First-principles data

Nb₂Ir₂SnSi (Pm, monoclinic) was studied in r²SCAN, where its E_f equals -0.72 eV per atom.

Hf₆CoGa₂ (P6̄2m, hexagonal) (no spin) was studied in r²SCAN, where its E_f equals -0.39 eV per atom.

Ga₂Al₂Sn (I4/mmm, tetragonal) was studied in r²SCAN, where its E_f equals 0.13 eV per atom.

NbI₅ (P2₁/c, monoclinic) was studied in r²SCAN+D3(BJ), where its E_f equals -0.81 eV per atom. Experiment gives NbI5 (phase not stated) a formation enthalpy of -270 kJ/mol (298 K).